Calculated properties

| compound | symmetry | system | method | remark | result |
|---|---|---|---|---|---|
| BaLa$_{5}$Se$_{8}$ | #82 | - | r²SCAN+rVV10 | - | formation energy from the elements -2.4 eV per atom |
| HfSn$_{4}$Se$_{10}$ | #164 | biaxial ε$_{∥}$ = +1%, (0001) plane | LDA | - | electron effective mass 0.38 m_e |
| Ca$_{2}$Mg$_{2}$Bi$_{3}$ | #12 | - | r²SCAN+rVV10 | - | Bi 6s electron count per atom (filled states) 1.8; occupied Bi 6s band centre relative to the VBM -10.74 eV; Bi 6p electron count per atom (filled states) 4.7; occupied Bi 6p band centre relative to the VBM -2.18 eV |
| Ac$_{2}$ScInO$_{6}$ | #14 | - | r²SCAN | - | formation energy relative to the convex hull 0.0 meV per atom; atomisation energy per atom 6.36 eV per atom; volumetric mass density 8.24 g cm⁻³; formation energy per atom including spin-orbit coupling -3.304 eV per atom |
| LaTi4Pd2 | R-3m | - | r²SCAN | the magnetic order is undecided | maximum local magnetic moment 0.61 μ_B; μ_0M_s 0.00 T; abs((N_↑ − N_↓)/(N_↑ + N_↓)) at E$_{F}$ 0.00 %; FM stabilisation energy against the most favourable competing order -4 meV per magnetic atom |
| AuAlSiSe$_{4}$ | #82 | - | PBEsol | - | electron effective mass 0.16 m_e |
| LuPt$_{2}$Ni | #123 | - | PBEsol | - | a-axis length 3.951 Å; cell length c 3.946 Å; volumetric mass density 16.82 g cm⁻³; mean nearest-neighbor separation 2.792 Å |
| orthorhombic Ca$_{3}$AsN | - | V$_{\mathrm{As}}^{0}$, at the As-rich extreme | r²SCAN | - | ΔE$_{f}$ 4.7 eV |
| C$_{17}$H$_{11}$NdO$_{11}$ | #2 | - | r²SCAN+rVV10 shifted to the HSE06 gap | 4f levels left out | direct optical absorption onset E$_{onset}$ at 1 μm⁻¹ 4.12 eV; calculated absorption edge offset above E$_{g}$ 0.08 eV; direct optical absorption onset E$_{onset}$ at 10 μm⁻¹ 4.25 eV; direct absorption coefficient at 589 nm 0.00 per μm; maximum theoretical PV efficiency for a 0.5-micrometer-thick absorber (direct absorption only) 0.0 % |
| PtSe | #84 | V$_{\mathrm{Pt}}^{0}$ (site 1 of 3), supercell of 32 atoms, under platinum-rich conditions | WC | doubtful: it includes the strain energy of another functional's geometry | ΔE$_{f}$ 1.3 eV |
| BaMgMnS$_{3}$ | #63 | - | r²SCAN | - | mean force-constant self-term for Ba 64 N/m; mean force-constant self-term for Mg 61 N/m; mean force-constant self-term for Mn 137 N/m; mean force-constant self-term for S 99 N/m |
| CaHfSi2O7 | C2 | - | r²SCAN | without LO-TO splitting | highest phonon wavenumber at q = 0 (without LO–TO splitting) 1032 cm⁻¹ |